Computed values

## alpha-beryllium nitride(110) surface, top layer Be2N, then Be2N2 and, on the other side, top layer Be6N4, then Be2N
DFT-r2SCAN results
average surface formation energy: 1.97 J/m^2
bulk CBM minus lowest unoccupied surface-state energy: 0.20 eV
directionally averaged mean tensile surface stress f: 0.9 N/m

## PtNi8 (space group I4/mmm), (100) surface, 11.2 Å film
DFT-HSE06 results
calculated energy band gap: 0.00 eV

## Y3NiPt2Sn3 (space group P-62m)
DFT-r2SCAN results
shortest Ni–Sn bond length: 2.69 Å
shortest Pt–Sn bond length: 2.86 Å
shortest Y–Pt bond length: 2.99 Å

## BaMoO4 (barium molybdate) (space group No. 230)
r2SCAN+U+rVV10 results
ΔHf: -2.53 eV atom⁻¹
expt.: BaMoO4 (I41/a): formation enthalpy -373.8 kcal/mol (298 K)